Q: What does r²SCAN give for the scandium ruthenium germanide ScRu2Ge2 (I4/mmm)?
A: The total spin moment is 0.00 μB/formula unit.

Task: estimate the PBEsol result for spinel CdCr2O4 (Fd-3m) (remark: other calculations of this phase find no net moment).
Answer: magnetic moment 6.00 μB/formula unit

Q: What does r²SCAN give for Lu2Sn2O7 (Fd-3m)?
A: The magnetic moment per formula unit is 0.00 μB.

Task: estimate the r²SCAN result for V4MoCr3 intermetallic (Pmmm).
Answer: total magnetic moment per formula unit 1.82 Bohr magnetons

Task: estimate the r²SCAN+rVV10 result for the thallium lead chromium oxide Tl2PbCr2O8 (R-3m).
Answer: magnetic moment per formula unit 0.00 μB

Task: estimate the PBEsol result for the cesium lanthanum iridium germanide CsLaIr4Ge4 (P4/nmm).
Answer: magnetic moment 0.00 μB/formula unit

Q: What does HSEsol give for ThCr2Si2-type Fe2Ge2Tb (I4/mmm) (remark: doubtful: the run may have ended in a false, metastable or unconverged electronic or spin state)?
A: The net moment per formula unit is 11.32 μB.

Task: estimate the r²SCAN result for CaO12Si3V2Y2 (I4_1/acd).
Answer: net magnetic moment 0.00 μB per formula unit

Task: estimate the r²SCAN+U result for the yttrium copper iron oxide Y4CuFe3O12 (P-1).
Answer: magnetic moment 3.0 μB per formula unit

Task: estimate the PBE result for V9Ga8Al4 intermetallic (C2/m).
Answer: total spin moment 0.00 μB per formula unit

Q: What does r²SCAN+rVV10 give for TaPt4 intermetallic (I4/m)?
A: The magnetic moment is 0.00 μB/formula unit.

Q: What does r²SCAN give for TiMnRh2 intermetallic (P4/mmm) (remark: not the ground state; doubtful: it relaxed to a cell whose proportions differ from the given one's by over 8%)?
A: The magnetic moment per formula unit is 4.83 μB.

Task: estimate the r²SCAN result for the titanium vanadium oxide TiVO4 (Pmma).
Answer: total magnetic moment 1.00 μB/formula unit

Q: What does r²SCAN+rVV10 give for Al6C9Sb2TlZr6 (P-3m1)?
A: The net magnetic moment is 0.00 μB per formula unit.

Task: estimate the r²SCAN result for CrWPt2 intermetallic (C2/m) (remark: another spin order may be lower).
Answer: total magnetic moment per formula unit 2.59 Bohr magnetons

Q: What does r²SCAN give for Fe14NiRh intermetallic (Cmmm)?
A: The total magnetic moment is 39.83 μB/formula unit.